Computed values

When tetragonal KBa4Sb3O (I4/mcm, no. 140) is calculated with HSE06 with spin–orbit coupling, the undoped conductivity over relaxation time (a, 900 K) is 0.0020 ×10¹⁸ per Ω m s and the undoped conductivity over relaxation time (c, 900 K) is 0.00016 ×10¹⁸ per Ω m s. When N on O's site in TiSn3O8 (Immm) (site 4h at 0 0.2 0.5, in the growth that favours it most) is calculated with r2SCAN with HSE06 band edges, the formation energy with Fermi level at valence band top (charge +2) is 1.37 eV, the formation energy with Fermi level at valence band top (charge 0) is 2.73 eV and the formation energy with Fermi level at valence band top (charge -1) is 5.03 eV. We ran r2SCAN on monoclinic cadmium nitride CdN6 (C2, no. 5) (external pressure of 10 GPa) (remark: doubtful: two programs disagree under PBEsol) and found that its shortest distance from Cd to its first shell of neighbours is 2.183 Å and its longest distance from Cd to its first shell of neighbours is 2.643 Å. When the TaON(100) [P2_1/c]/SiO2(10-10) [P3_221] interface is calculated with r2SCAN+rVV10, the shortest distance across is 1.64 Å. When a dilute Mn impurity in cubic Cu (Fm-3m, no. 225) is calculated with r2SCAN (remark: it replaces Cu), the heat of solution from its element is 0.08 eV, the heat of solution at saturation is 0.26 eV, the change of volume is 3.4 Å³ per solute atom and the solute moment is 3.9 μB. We ran r2SCAN on monoclinic barium manganese oxide Ba2MnO3 (C2/c, no. 15) and found that its shear modulus is 40 GPa and its Young's modulus is 103 GPa. When tetragonal ordered Ta1.25Nb0.75Se (I4mm, no. 107) is calculated with r2SCAN+D3(BJ), the density is 11.12 g/cm³, the mean distance to the nearest neighbour is 2.709 Å, the lattice constant a is 4.765 Å, the lattice constant c is 19.73 Å, the mean distance from Ta to its 13 nearest neighbours is 3.000 Å and the mean distance from Nb to its 13 nearest neighbours is 2.991 Å. When monoclinic Li2TbSbSe4 (P2/m, no. 10) is calculated with r2SCAN, the electron density of states mass is 0.58 m_e, the effective density of conduction states at 300 K is 1.1e+19 per cm³, the distance to the next conduction band is 0.60 eV, the hole mass is 0.32 m_e, the hole density of states mass is 0.40 m_e and the effective density of valence states at 300 K is 6.3e+18 per cm³. We ran r2SCAN on Na2Ta2(P2O7)3 (P63/m) and found that its electron Frohlich coupling is 4.40, its electron polaron binding is 385 meV, its electron polaron mass is 5.9 m_e and its mean longitudinal polar phonon is 82 meV. When holes in Sr7H12Br2 (P-6) is calculated with HSE06 with spin–orbit coupling, the Seebeck coefficient at 300 K (doping 1e+18 per cm³) is 674 μV/K, the Seebeck coefficient at 300 K (doping 1e+19 per cm³) is 476 μV/K, the Seebeck coefficient at 300 K (doping 1e+20 per cm³) is 283 μV/K and the Seebeck coefficient at 300 K (doping 1e+21 per cm³) is 107 μV/K. When tetragonal bismuth uranium oxide BiU3O4 (P4/mmm, no. 123) is calculated with r2SCAN+U, the wavelength (dip in reflectance) is 480 nm and the reflectance (dip in reflectance) is 23 %. When a magnesium atom occupying a silicon lattice site complexed with a boron atom occupying a carbon lattice site in 4H-SiC is calculated with r2SCAN (remark: B_C–Mg_Si can rearrange into a lower defect), the binding energy (positive if they attract) (B_C(-1) + Mg_Si(0) → B_C–Mg_Si(-1)) is 1.06 eV, the binding energy (positive if they attract) (B_C(-1) + Mg_Si(-1) → B_C–Mg_Si(-2)) is 0.05 eV and the binding energy (positive if they attract) (B_C(-1) + Mg_Si(-2) → B_C–Mg_Si(-3)) is -1.75 eV.